First-principles data

Crystal; Symmetry; Case; Method; Surface EA [eV]
LiSbS2 (4-1-32); R-3; terminated by a half layer of Li6Sb6S10, with S beneath, from the bulk band edges; r²SCAN; 4.37
AgSiF5 (110); C2/c; F-terminated, with F beneath, from the bulk band edges; r²SCAN; 4.94
SrFePO4F2 (001); P21/c; O-terminated, with O (out of SrPO), F, SrP (out of SrPO) and O2F beneath, from the bulk band edges; HSE06; 4.81
TiP2S6 (110); Fdd2; P-terminated, with a half layer of S, 3 S and P beneath, from the bulk band edges; r²SCAN; 4.66
Cd2SiO4 (001); Fddd; terminated by 2 O, with Cd2Si beneath, from the bulk band edges; HSE06; 4.59
V2SiO4 (110); Pnma; terminated by 2 O, with SiO beneath, from the bulk band edges; HSE06; 2.28
ZnSrPF (101); P4/nmm; Sr-terminated, with ZnF beneath, from the bulk band edges; HSE06; 1.20
Zn2HgMg2Se5 (1110); I-4m2; Zn2HgMg2Se5-terminated, with Zn2HgMg2Se5 beneath, from the bulk band edges; r²SCAN+rVV10; 4.40